DFT (r2SCAN) gives Ni$_2$GaGe$_3$ [C222$_1$, no. 20] a volume of the unit cell of 348.0 Å³ and a number of atoms in the cell of 24. mBEEF predicts that NaSnGaF$_6$ [P312, no. 149] has a unit cell volume of 131.1 Å³ and a number of formula units Z of 1. DFT-PBEsol gives AlB2-type yttrium diboride [P6/mmm, no. 191] a unit cell volume (Z = 1) of 35.49 Å³. r2SCAN+rVV10 predicts that Sb2O3Cl3 [R32] has a volume of the conventional unit cell (hexagonal axes) of 451.0 Å³, a number of atoms in the cell of 24 and a volume per atom of 18.79 Å³. rVV10 gives thorium nitride iodide (ThNI) [P4/nmm, no. 129] a unit cell volume (Z = 2) of 159.7 Å³ and a volume per atom of 26.61 Å³. SOGGA gives Zn$_5$Ag$_3$Al$_4$ [Cm, no. 8] a unit-cell volume of 365.7 Å³ and a number of atoms in the cell of 24. MACE-MPA-0 (machine-learned potential) predicts that W$_2$TiVO$_8$ [Cm, no. 8] has a unit cell volume of 309.8 Å³ and a number of formula units Z of 2. SevenNet-0 (machine-learned potential) predicts that Mg$_2$LaSbO$_6$ [R3, no. 146] has a cell volume V (hexagonal axes, 30 atoms) of 380.8 Å³. PET-OMat-S (machine-learned potential) predicts that YHfZn6 [P-6m2] has a volume of the conventional unit cell of 138.9 Å³ and a number of formula units Z of 1. r2SCAN+rVV10 predicts that orthorhombic zinc chloride has a unit cell volume of 290.0 Å³ and a number of atoms in the cell of 12. SevenNet-0 (machine-learned potential) gives MgHg$_2$SeTe$_2$ [Immm, no. 71] a unit cell volume (Z = 2) of 326.1 Å³. PET-OMAD-S (machine-learned potential) gives AgPb$_2$ [P6/mmm, no. 191] a unit cell volume (3 atoms) of 79.67 Å³. r2SCAN+SOC predicts that RbCsPtF6 [P312] has a cell volume V (Z = 1) of 198.5 Å³. DFT-PBEsol predicts that MnFe8Pd3 [Pmmm] has a cell volume V of 150.3 Å³, a number of formula units Z of 1 and a volume per atom of 12.52 Å³. hybrid DFT (HSE06) predicts that Sc2PBi [P63/mmc] has a unit-cell volume of 180.2 Å³, a number of atoms in the cell of 8 and a volume per atom of 22.53 Å³. DFT-PBE predicts that monoclinic zirconia [P2$_1$/c, no. 14] has a unit cell volume of 144.2 Å³, a number of atoms in the cell of 12 and a volume per atom of 12.02 Å³.